Calculated properties

r2SCAN run on RbIrSn2 [Cmcm] finished: density = 7.43 g/cm³, energy above competing phases = 97 meV/atom, cohesive energy = 3.81 eV/atom, states at Fermi level = 0.58 per eV per atom
the learned potential PET-MAD, at its own relaxed structure and not DFT's run on Tl2WF6 [Fm-3m] finished: volume in a learned potential, at its own relaxed structure = 18.73 Å³ per atom, formation energy in a learned potential, at its own relaxed structures = -2.252 eV per atom, energy above rivals in a learned potential, at its own relaxed structures = 97 meV per atom
the Bethe-Salpeter equation (on r2SCAN's bands) run on MgCrO4 [Cmcm] finished: total oscillator strength of the first bright exciton = 0.31 per nm³, height of the lowest singlet exciton above the lowest triplet = 499.8 meV, best-polarised oscillator strength of the first bright exciton = 0.9 per nm³, binding energy of the lowest singlet exciton by the Bethe-Salpeter equation = 1.997 eV, height of the first bright exciton above the lowest singlet = 398 meV, separation of the lowest singlet from the first that isn't dark = 0.000 meV
r2SCAN run on Na3YHg4 [Im-3m] (remark: the magnetic order is undecided) finished: largest atomic moment = 0.25 μB, magnetisation = 0.00 T, size of the spin polarisation at Fermi level = 0.0 %
r2SCAN run on wurtzite InN [P63mc], (10-10) surface, 12.3 Å film finished: mean distance to the nearest neighbour = 2.115 Å, distance between the film's outermost nuclei = 10.25 Å, shortest distance between two atoms = 2.044 Å
r2SCAN run on RbTi2O2F5 [Pmmm] finished: formation energy = -3.42 eV/atom
PBE run on SrZn2N2 [P-3m1] finished: bulk modulus = 109 GPa
r2SCAN run on Sr2LaNbO6 [R3] finished: formation energy = -3.28 eV/atom
r2SCAN+rVV10 run on ZrSeS [P-3m1] finished: volume = 24.2 Å³/atom
LDA run on α-Sn [Fd-3m], at 4 GPa finished: density of states within about 0.2 eV of the Fermi level = 0.026 states/eV per atom
PBEsol run on LiMgPdCd [F-43m] finished: bulk modulus = 76 GPa
PBEsol with independent particles and PBEsol's gap run on In2TeSe2 [I41md], gap: own, wavelength: 589, thickness: 500 finished: electronic permittivity by independent particles = 7.83